Simulation summary

compound & space group & system & method & result \\
\hline
tetragonal Ru$_2$Pt$_2$NiAl$_5$ & P4/mmm & point defect V$_\text{Ru}^{0}$, 40 atoms/cell & DFT-PBEsol & DOS near E$_F$ (about ±0.4 eV) 0.374 states/eV per atom \\
hexagonal Fe$_5$Co & P$\bar{6}$2m & - & WC & DOS near E$_F$ (about ±0.4 eV) 1.372 states/eV per atom \\
monoclinic ordered Hf$_{0.5}$Zr$_{0.5}$Ta$_2$MoC$_3$ & Pm & biaxially strained by +0.75% in the (010) plane & HSE12s & DOS near E$_F$ (about ±0.4 eV) 0.185 states/eV per atom \\
orthorhombic CaAg$_4$P$_2$ & Cmmm & point defect Si$_\text{P}$, with 12.5% silicon & DFT-HSE06 & DOS near E$_F$ (about ±0.4 eV) 0.193 states/eV per atom \\
triclinic Sn$_2$Ge$_5$ & P$\bar{1}$ & point defect Ge$_\text{Sn}^{0}$ (next to 3 Ge and 1 Sn), 28 atoms/cell & DFT-HSE06 & DOS near E$_F$ (about ±0.4 eV) 0.034 states/eV per atom \\
SrLaAuIn & F-43m & Ca substituting for La, 1 in 8 & DFT-PBEsol & DOS near E$_F$ (about ±0.4 eV) 0.664 states/eV per atom \\
BaSrZr2As4 & P-6m2 & 1 + 1 superlattice & TM & DOS near E$_F$ (about ±0.4 eV) 0.215 states/eV per atom \\
hexagonal Fe$_3$Al$_2$Si & P6$_3$/mmc & point defect V$_\text{Fe}^{0}$, 36 atoms/cell & DFT-r2SCAN & DOS near E$_F$ (about ±0.4 eV) 0.444 states/eV per atom; spin polarization ratio near the Fermi energy -20.62 %; total magnetic moment per cell 30.41 Bohr magnetons; highest spin magnetic moment among all atomic sites 2.141 Bohr magnetons \\
alpha-Co$_2$Si & - & point defect Li$_\text{Si}$, 1-in-8 replacement & DFT-r2SCAN & DOS near E$_F$ (about ±0.4 eV) 0.686 states/eV per atom; spin polarization ratio near the Fermi energy -43.53 %; total magnetic moment per cell 15.38 Bohr magnetons; highest spin magnetic moment among all atomic sites 1.595 Bohr magnetons \\
orthorhombic Ta$_{11}$Mo & Immm & - & DFT (LDA) & DOS near E$_F$ (about ±0.4 eV) 1.236 states/eV per atom \\
Mo4Au3O12 & Im-3 & - & DFT-HSE06 & DOS near E$_F$ (about ±0.4 eV) 0.214 states/eV per atom \\
orthorhombic Ti$_4$N$_3$ & Cmmm & point defect Mo$_\text{Ti}$ (5-fold site), 1-in-16 replacement & DFT-PBEsol & DOS near E$_F$ (about ±0.4 eV) 0.483 states/eV per atom \\